First-principles data

Ir (R-3m) / MS0 / conventional cell volume (hexagonal axes): 124.3 Å³ / number of atoms in the cell: 9
Ge2Si (I-4m2) / r²SCAN / unit cell volume (12 atoms): 261.6 Å³ / volume per atom: 21.80 Å³